- GaAgCs2F6 [#164]: r²SCAN+rVV10 net magnetization 0.0 μB per atom
- HfGeH [Cmcm]: r2SCAN ΔE_f -0.3 eV atom⁻¹
- GaLuH [#63]: r²SCAN+rVV10 volume per atom 14 A^3/atom
- MgNaAs [#129]: r²SCANh net magnetization 0.0 μB per atom